DFT results

crystal  space group  method  theoretical band gap [eV]
tetragonal Li2BeSiS4  I-4  DFT-r2SCAN  3.7